## orthorhombic YPt4 in Imma
DFT-r2SCAN results
second-order elastic constant C11: 268 GPa
second-order elastic constant C12: 143 GPa
second-order elastic constant C13: 195 GPa
second-order elastic constant C22: 259 GPa
second-order elastic constant C23: 109 GPa
second-order elastic constant C33: 312 GPa

## triclinic Ag6S2F3 in P-1
DFT-r2SCAN results
second-order elastic constant C24: -1.0 GPa
second-order elastic constant C25: -2.3 GPa
second-order elastic constant C26: -6.1 GPa
second-order elastic constant C34: -2.3 GPa
second-order elastic constant C35: -2.3 GPa
second-order elastic constant C36: -6.8 GPa

## monoclinic Ga2S3 in Cm
r²SCAN+rVV10 results
second-order elastic constant C44: 14.9 GPa
second-order elastic constant C55: 14.8 GPa
second-order elastic constant C66: 27.6 GPa
second-order elastic constant C15: -1.8 GPa
second-order elastic constant C25: -2.4 GPa
second-order elastic constant C35: 6.4 GPa

## triclinic TiO in P1
r²SCAN+U results
second-order elastic constant C11: 268 GPa
second-order elastic constant C12: 96.6 GPa
second-order elastic constant C13: 84.5 GPa
second-order elastic constant C22: 275 GPa
second-order elastic constant C23: 85.5 GPa
second-order elastic constant C33: 255 GPa

## orthorhombic CrIr2Al8 in Immm
DFT-r2SCAN results
second-order elastic constant C44: 120 GPa
second-order elastic constant C55: 111 GPa
second-order elastic constant C66: 86.5 GPa

## monoclinic CaY2ScAs4 in P2/m
DFT-r2SCAN results
second-order elastic constant C46: 18.9 GPa

## MgMnF4 in P21/c
r²SCAN+U results
second-order elastic constant C11: 132 GPa
second-order elastic constant C12: 84.4 GPa
second-order elastic constant C13: 68.8 GPa
second-order elastic constant C22: 129 GPa
second-order elastic constant C23: 78.4 GPa
second-order elastic constant C33: 164 GPa

## tetragonal AgCuHgSiSe4 in I-4
DFT-r2SCAN results
second-order elastic constant C16: -0.6 GPa

## tetragonal LaY4Al5 in P4/mmm
DFT-r2SCAN results
second-order elastic constant C11: 80.3 GPa
second-order elastic constant C12: 53.1 GPa
second-order elastic constant C13: 52.4 GPa
second-order elastic constant C33: 85.3 GPa
second-order elastic constant C44: 65.4 GPa
second-order elastic constant C66: 67.1 GPa

## triclinic (NH4)2Mo4O13 in P-1
r²SCAN+rVV10 results
second-order elastic constant C24: 2.2 GPa
second-order elastic constant C25: 2.2 GPa
second-order elastic constant C26: -15.0 GPa
second-order elastic constant C34: -3.8 GPa
second-order elastic constant C35: 0.9 GPa
second-order elastic constant C36: -1.8 GPa

## monoclinic LaMnO4 in P2_1/c
r²SCAN+U results
second-order elastic constant C44: 37.2 GPa
second-order elastic constant C55: 29.6 GPa
second-order elastic constant C66: 33.6 GPa
second-order elastic constant C15: 1.4 GPa
second-order elastic constant C25: -10.8 GPa
second-order elastic constant C35: -5.0 GPa

## monoclinic Co3Ni8 in C2/m
DFT-r2SCAN results
second-order elastic constant C44: 169 GPa
second-order elastic constant C55: 99.9 GPa
second-order elastic constant C66: 151 GPa
second-order elastic constant C15: -34.4 GPa
second-order elastic constant C25: -18.6 GPa
second-order elastic constant C35: 43.0 GPa

## orthorhombic TiWP2 in Imm2
DFT-r2SCAN results
second-order elastic constant C44: 122 GPa
second-order elastic constant C55: 116 GPa
second-order elastic constant C66: 190 GPa

## orthorhombic Mg2PtSn in Cmc2_1
DFT-r2SCAN results
second-order elastic constant C11: 119 GPa
second-order elastic constant C12: 71.5 GPa
second-order elastic constant C13: 54.3 GPa
second-order elastic constant C22: 110 GPa
second-order elastic constant C23: 70.9 GPa
second-order elastic constant C33: 126 GPa

## orthorhombic TaNbRhPt in Pmmm
DFT-r2SCAN results
second-order elastic constant C11: 328 GPa
second-order elastic constant C12: 251 GPa
second-order elastic constant C13: 171 GPa
second-order elastic constant C22: 327 GPa
second-order elastic constant C23: 169 GPa
second-order elastic constant C33: 447 GPa

## triclinic C30H28N2NiS4 in P-1
r²SCAN+rVV10 results
second-order elastic constant C24: 2.7 GPa
second-order elastic constant C25: 1.4 GPa
second-order elastic constant C26: 1.8 GPa
second-order elastic constant C34: 0.2 GPa
second-order elastic constant C35: 1.7 GPa
second-order elastic constant C36: 2.8 GPa

## tetragonal Ag2AlGeS4 in I-4
DFT-r2SCAN results
second-order elastic constant C11: 74.6 GPa
second-order elastic constant C12: 58.8 GPa
second-order elastic constant C13: 55.1 GPa
second-order elastic constant C33: 69.5 GPa
second-order elastic constant C44: -0.2 GPa
second-order elastic constant C66: 13.7 GPa

## tetragonal TiZn2Sn in P4/mmm
DFT-r2SCAN results
second-order elastic constant C11: 197 GPa
second-order elastic constant C12: 71.3 GPa
second-order elastic constant C13: 58.3 GPa
second-order elastic constant C33: 188 GPa
second-order elastic constant C44: 65.4 GPa
second-order elastic constant C66: 59.9 GPa

## orthorhombic Sr3Ga2SnSi in Imm2
DFT-r2SCAN results
second-order elastic constant C44: 24.8 GPa
second-order elastic constant C55: 30.6 GPa
second-order elastic constant C66: 36.1 GPa

## Ca2ZnSi2 in C2/m
DFT-r2SCAN results
second-order elastic constant C44: 51.1 GPa
second-order elastic constant C55: 46.4 GPa
second-order elastic constant C66: 37.8 GPa
second-order elastic constant C15: -11.2 GPa
second-order elastic constant C25: 0.1 GPa
second-order elastic constant C35: -24.6 GPa

## RbInF4·2H2O in C2/c
DFT-r2SCAN results
second-order elastic constant C11: 55.8 GPa
second-order elastic constant C12: 23.6 GPa
second-order elastic constant C13: 21.5 GPa
second-order elastic constant C22: 32.0 GPa
second-order elastic constant C23: 11.0 GPa
second-order elastic constant C33: 33.8 GPa

## wolframite-type MnMoO4 in P2/c
r²SCAN+U results
second-order elastic constant C44: 46.3 GPa
second-order elastic constant C55: 70.9 GPa
second-order elastic constant C66: 24.6 GPa
second-order elastic constant C15: 6.5 GPa
second-order elastic constant C25: -10.5 GPa
second-order elastic constant C35: 13.6 GPa

## triclinic C36H36N2Si2 in P-1
r²SCAN+rVV10 results
second-order elastic constant C44: 8.6 GPa
second-order elastic constant C55: 4.4 GPa
second-order elastic constant C66: 6.1 GPa
second-order elastic constant C14: -0.1 GPa
second-order elastic constant C15: 1.2 GPa
second-order elastic constant C16: -1.1 GPa

## trigonal NiPt3Ag2 in P-3m1
DFT-r2SCAN results
second-order elastic constant C11: 319 GPa
second-order elastic constant C12: 141 GPa
second-order elastic constant C13: 123 GPa
second-order elastic constant C33: 280 GPa
second-order elastic constant C44: 38.9 GPa
second-order elastic constant C14: -16.6 GPa

## triclinic C6H14O2S2 in P-1
r²SCAN+rVV10 results
second-order elastic constant C44: 11.6 GPa
second-order elastic constant C55: 6.3 GPa
second-order elastic constant C66: 8.5 GPa
second-order elastic constant C14: -3.9 GPa
second-order elastic constant C15: 1.0 GPa
second-order elastic constant C16: -0.7 GPa

## BaAgF6 in P-1
DFT-r2SCAN results
second-order elastic constant C44: 32.7 GPa
second-order elastic constant C55: 26.4 GPa
second-order elastic constant C66: 28.5 GPa
second-order elastic constant C14: 11.5 GPa
second-order elastic constant C15: -1.7 GPa
second-order elastic constant C16: 0.3 GPa

## hexagonal Ti4AuZnN2 in P-6m2
DFT-r2SCAN results
second-order elastic constant C11: 321 GPa
second-order elastic constant C12: 94.7 GPa
second-order elastic constant C13: 95.5 GPa
second-order elastic constant C33: 307 GPa
second-order elastic constant C44: 73.7 GPa

## orthorhombic Rh3PdSi2 in Pmc2_1
DFT-r2SCAN results
second-order elastic constant C44: 49.1 GPa
second-order elastic constant C55: 117 GPa
second-order elastic constant C66: 68.7 GPa

## ZrTi2Al in Cmcm
DFT-r2SCAN results
second-order elastic constant C11: 178 GPa
second-order elastic constant C12: 91.2 GPa
second-order elastic constant C13: 62.5 GPa
second-order elastic constant C22: 136 GPa
second-order elastic constant C23: 57.6 GPa
second-order elastic constant C33: 201 GPa

## hexagonal tungsten bronze-type AlF3
DFT-r2SCAN results
second-order elastic constant C44: 49.6 GPa
second-order elastic constant C55: 49.0 GPa
second-order elastic constant C66: 75.6 GPa

## monoclinic Cu2InS3 in Cc
DFT-r2SCAN results
second-order elastic constant C44: 20.3 GPa
second-order elastic constant C55: 22.4 GPa
second-order elastic constant C66: 30.4 GPa
second-order elastic constant C15: 11.8 GPa
second-order elastic constant C25: -11.3 GPa
second-order elastic constant C35: 0.2 GPa

## brackebuschite (Pb2MnV2O8(OH))
r²SCAN+U results
second-order elastic constant C11: 108 GPa
second-order elastic constant C12: 58.5 GPa
second-order elastic constant C13: 31.0 GPa
second-order elastic constant C22: 96.6 GPa
second-order elastic constant C23: 56.3 GPa
second-order elastic constant C33: 155 GPa